Simulation summary

Ca2NiIr4P3 in P-4m2 by r2SCAN -> ωp 2.16 eV, rms Fermi velocity ⟨v_F²⟩^(1/2) 2.33 ×10⁵ m/s, λ × ρ0 27.6 ×10⁻¹⁶ Ω m², plasma frequency along the direction where it is lowest 1.31 eV, maximum Drude plasma frequency 2.47 eV, ρλ product along the best axis 21.1 ×10⁻¹⁶ Ω m²
LaMgCu4Al2 in R-3m by r2SCAN -> ωp 5.19 eV, rms Fermi velocity ⟨v_F²⟩^(1/2) 5.04 ×10⁵ m/s, λ × ρ0 11.0 ×10⁻¹⁶ Ω m², plasma frequency along the direction where it is lowest 3.39 eV, maximum Drude plasma frequency 5.88 eV, ρλ product along the best axis 9.16 ×10⁻¹⁶ Ω m²
IrCu3 in P4/nmm, tetragonal by r2SCAN -> ωp 5.66 eV, rms Fermi velocity ⟨v_F²⟩^(1/2) 6.18 ×10⁵ m/s, λ × ρ0 11.0 ×10⁻¹⁶ Ω m², plasma frequency along the direction where it is lowest 4.74 eV, maximum Drude plasma frequency 6.07 eV, ρλ product along the best axis 9.64 ×10⁻¹⁶ Ω m²
ScMgHf2N in P4/mmm by r2SCAN -> ωp 4.05 eV, rms Fermi velocity ⟨v_F²⟩^(1/2) 4.95 ×10⁵ m/s, λ × ρ0 14.9 ×10⁻¹⁶ Ω m², plasma frequency along the direction where it is lowest 3.97 eV, maximum Drude plasma frequency 4.20 eV, ρλ product along the best axis 14.0 ×10⁻¹⁶ Ω m²